Computed values

3R-AgInO$_2$ was studied in DFT (r2SCAN), where its magnetic moment per formula unit equals 0.00 μB.
Within DFT (LDA), NpIrSn (P$\bar{6}$2m, #189) (remark: another spin order may be lower) is found to have a magnetic moment of 3.31 μB/formula unit.
Within r²SCAN+U, Fe$_3$RhO$_6$ (R3, #146) is found to have a total magnetic moment of 5.0 μB/formula unit.
Within r²SCAN+rVV10, CsSc$_3$Te$_5$ (Pnma, #62) is found to have a total magnetic moment per formula unit of 0.00 μB.